Crystal; Space group; Theory; Remark; Result
Sc3PtNi2; P4/mmm, tetragonal; PBEsol+DMFT; -; Sommerfeld coefficient γ 9.960 mJ/(mol K²)
amorphous Ni–Si–B–P alloy (66 at.% Ni, 8 at.% Si, 15 at.% B and 11 at.% P); -; r²SCAN; a learned potential made the glass; "phonon entropy Sph (T = 300 K) 3.03 k_B per atom; zero-point vibrational energy 49.2 meV atom⁻¹"
Ta2V2CN; Pm, monoclinic; PBEsol+DMFT; -; Sommerfeld coefficient γ 9.612 mJ/(mol K²)
Nb5Ru6Sb; Immm, orthorhombic; r²SCAN; -; "energy above hull (E_hull) 75 meV atom⁻¹; cohesive energy of the solid 6.32 eV per atom; density of states at the Fermi level 0.68 per eV per atom; γ_band 19.1 mJ/(mol K²); density 10.41 g/cm³; E_form (SOC) -0.283 eV per atom"
Pd4Cu5; I4/mmm, tetragonal; PBEsol+DMFT; -; Sommerfeld coefficient γ 6.147 mJ/(mol K²)
Rb2TlTeS; P21/m; r2SCAN+rVV10; -; "energy above hull (E_hull) 18 meV atom⁻¹; cohesive energy of the solid 2.85 eV per atom; density of states at the Fermi level 0.12 per eV per atom; γ_band 1.40 mJ/(mol K²); density 4.96 g/cm³; E_form (SOC) -0.930 eV per atom"
TiNbRu2; Fm-3m, cubic; PBEsol; -; "wavenumber of the lowest-lying optical phonon at the Brillouin zone centre (negative if imaginary) 178.3 cm-1; directionally averaged linear coefficient of thermal expansion (CTE) at room temperature 7.645 ppm/°C; mode-averaged Grüneisen parameter at room temperature 2.086; heat capacity at room temperature under constant pressure 97.64 J/(mol K); third-law entropy at 298.15 K 129.52 J/(mol K)"
CsCl-type RuAl; -; PBEsol+DMFT; -; Sommerfeld coefficient γ 4.596 mJ/(mol K²)